Calculations on Sr2CaTeO6 (P21/c) with r²SCANh yield a magnetic moment of 0.00 μB per atom.

With r²SCAN+rVV10, we obtain for C28H32N6 (No. 2) an electron effective mass of 7.80 m₀.